First-principles data

We ran r2SCAN+rVV10 on K₄SiS₄ [P4₂/nmc, tetragonal] and found that its computed Eg^dir is 3.39 eV.